First-principles data

- C10H10Br6CuN2 (space group P-1): r²SCAN+rVV10 E_hull 204 meV atom⁻¹, cohesive energy of the solid 4.37 eV/atom, D_calc 2.71 g/cm3
- Sr2OsH6 (space group Fm-3m): r²SCAN per-axis rms displacement of Sr atoms from equilibrium at 0 K 0.041 Å, per-axis rms displacement of Os atoms from equilibrium at 0 K 0.031 Å, per-axis rms displacement of H atoms from equilibrium at 0 K 0.140 Å
- CrNi6Rh2 (space group No. 12): r²SCAN with spin–orbit coupling spin magnetization μ₀M 0.29 T
- Ba4Y2Cu6NiO15 (space group No. 8): r²SCAN+U C11 256 GPa, C12 115 GPa, C13 73.9 GPa, C22 220 GPa, C23 59.6 GPa, C33 177 GPa
- MgBe2F6 (space group No. 96): HSE06 magnetic moment 0.00 Bohr magnetons per atom
- Sr4Te3Se (space group P2/c): r²SCAN+rVV10 electron effective mass along a direction 4° from [101] 0.36 m0, electron mass transverse to that direction 0.37 m0
- 2H-BaNiO3 (space group No. 194): r²SCAN D_calc 6.13 g/cm3, energy above the lowest-energy combination of other phases -106 meV atom⁻¹, cohesive energy of the solid 5.00 eV/atom
- Li2UF5 (space group No. 59): r²SCAN+U shifted to the HSE06 gap zero-frequency electronic refractive index 1.56, high-frequency dielectric constant 2.42, index of refraction n for 589 nm light 1.58, Δn(λ → ∞) 0.058, Δn at 589 nm 0.076, reciprocal dispersive power 24
- C9H9N3O4 (space group No. 2): r²SCAN+rVV10 C45 -1.3 GPa, C46 -5.3 GPa, C56 0.3 GPa
- Ti3Pt7 (space group No. 12): r²SCAN plasma frequency ωp 2.24 eV, Fermi-surface rms average of vF 2.71 ×10⁵ m/s, bulk resistivity × electron mean free path 32.2 ×10⁻¹⁶ Ω m², smallest principal plasma frequency 1.41 eV, maximum plasma energy ħω_p 2.75 eV, ρ × λ (best axis) 22.3 ×10⁻¹⁶ Ω m²
- Ba2Mn2As2O (space group No. 12): r²SCAN per-atom electron population of the occupied As(4p) states 4.6, centre of gravity of the occupied As 4p states with respect to the top of the valence band -2.12 eV, per-atom electron population of the occupied O(2p) states 5.2, centre of gravity of the occupied O 2p states with respect to the top of the valence band -4.21 eV
- TaSeS (space group R3m): r²SCAN+rVV10 maximum ρλ over the transport axes 544 ×10⁻¹⁶ Ω m², transport spin polarization 8 %